DFT results

crystal  symmetry  functional  remark  highest optical phonon frequency at Γ [cm^-1]
Cs2SrPb2Se2S2  C2/m  GGA-PBEsol  without LO-TO splitting  259